First-principles data

## LaBiO₄ in C2/c, No. 15
r2SCAN+D4 results
lowest optical phonon frequency at Γ (imaginary shown as negative): 93.64 cm^-1
average high-frequency dielectric constant: 5.039
long-wavelength refractive index n∞ averaged over polarisation directions: 2.245

## Ba₄Ti₃TaO₁₂ in P4/mmm, No. 123
DFT-r2SCAN results
cell volume per atom: 13.1 Å³/atom

## ErRhIn in P6̄2m, No. 189
DFT-r2SCAN results
In-site Vzz: -2.76 ×10²¹ V/m²
In quadrupolar asymmetry parameter ηQ: 0.07
abs(CQ) for In: 51.6 MHz
highest-frequency In NQR line: 8.59 MHz

## ordered MgTe₀.₂Se₀.₆S₀.₂ in R3m, No. 160, (011̄2) face
r2SCAN+rVV10 results
surface energy γ: 0.69 J/m^2

## BiCuS2 in Pnma, holes
r2SCAN with spin–orbit coupling results
remark: The undoped crystal's own electrons and holes change the coefficient by 10 μV/K or more up to 10¹⁹ per cm³ at 600 K and up to 10²⁰ at 900 K, and the second set's often at heavier doping and lower temperature too. Those values, of which some even have their sign reversed, hang on the gap, and on giving electrons and holes the same relaxation time. r2SCAN usually makes a gap too narrow
largest ratio of power factor to scattering time at 300 K: 10 ×10¹⁰ W/(m K² s)
largest ratio of power factor to scattering time at 600 K: 31 ×10¹⁰ W/(m K² s)
largest ratio of power factor to scattering time at 900 K: 48 ×10¹⁰ W/(m K² s)

## TaCu in Pnma, No. 62
DFT-PBEsol results
θD^el: 255.2 K

## L12 CrPt₃, V_Pt× center, Pt-rich
DFT-r2SCAN results
unrelaxed defect formation energy: 1.73 eV
change in net magnetic moment: 0.9 Bohr magnetons

## Sc5Zr5Sn6 in Amm2, 119Sn Mössbauer spectrum
DFT-r2SCAN results
⟨δ⟩ relative to CaSnO₃ or SnO₂: 1.73 mm/s